SiH glass (atomic ratio Si:H = 74:26, density 2.096 g/cm³)
functional: r2SCAN+rVV10
remark: a learned potential made the glass
P: 2.5 GPa

amorphous Si60C40 at 2.266 g/cm³
functional: r2SCAN+rVV10
remark: a learned potential made the glass
P: -7.7 GPa

C3H2 glass (density 1.737 g/cm³)
functional: r2SCAN+rVV10
remark: a learned potential made the glass
P: 4.9 GPa

SiH glass (atomic ratio Si:H = 79:21, density 2.191 g/cm³)
functional: r2SCAN+rVV10
remark: a learned potential made the glass
P: 2.8 GPa